BaLaSi₂ [Cmcm] by r2SCAN => energy above the convex hull 0.0 meV/atom, E_coh 4.51 eV atom⁻¹, total DOS at the Fermi energy 0.22 per eV per atom, calculated density 4.65 g/cm^3